Computed values

| compound | symmetry | functional | result |
|---|---|---|---|
| orthorhombic Th$_5$Al$_6$ | Cmmm | r2SCAN | volume of the unit cell (22 atoms) 575.3 Å³; volume per atom 26.15 Å³ |
| Al6Te5Se3 | Pm | rev-vdW-DF2 | volume of the unit cell 357.7 Å³; number of formula units Z 1 |
| orthorhombic Ba$_3$Zr$_2$O$_5$(O$_2$)$_2$ | Immm | r²SCAN+rVV10 | volume of the unit cell 407.4 Å³; number of atoms in the cell 28; volume per atom 14.55 Å³ |
| rhombohedral CuSn | R$\bar{3}$m | PBEsol | volume of the unit cell (hexagonal axes) 109.0 Å³; number of formula units Z 3; volume per atom 18.17 Å³ |
| YLa2O4Cl | P4/mmm | HSE06 | volume of the unit cell (Z = 1) 147.2 Å³ |
| Bi4S3Br6 | P31m | r²SCAN+D4 | volume of the unit cell (Z = 1) 432.9 Å³; volume per atom 33.30 Å³ |
| orthorhombic Li$_7$Ce$_2$Co$_2$ | Cmmm | r2SCAN | volume of the unit cell (22 atoms) 456.5 Å³ |
| rhombohedral TiNbCN | R3m | r2SCAN | volume of the unit cell (hexagonal axes) 125.2 Å³; number of atoms in the cell 12 |
| tetragonal Zr$_6$Ti$_4$AgAu | I4/mmm | PET-MAD-S 1.6 (machine-learned potential) | volume of the unit cell 487.1 Å³; number of formula units Z 2 |
| cubic InCl | Fm$\bar{3}$m | r²SCAN+SOC | volume of the unit cell (Z = 4) 260.2 Å³ |
| trigonal Co$_5$Ni$_2$Si$_2$Ge$_2$ | P3m1 | r2SCAN | volume of the unit cell 128.4 Å³; number of formula units Z 1 |
| chalcopyrite MgSiP2 | I-42d | AM05 | volume of the unit cell 335.7 Å³; number of atoms in the cell 16 |